First-principles data

Formula  Symmetry  Functional  Result
Bi2HgZnAs2  Pm, #6  AM05  unit cell volume 143.4 Å³; number of atoms in the cell 6
Mg4BaP  Cmcm, #63  DFT (r2SCAN)  unit cell volume (Z = 4) 587.3 Å³; volume per atom 24.47 Å³